Calculated properties

r2SCAN run on B6Co12Tm (No. 166) finished: mean Bader charge (Tm) = 1.80 e, mean Bader charge (Co) = 0.04 e, mean Bader charge (B) = -0.37 e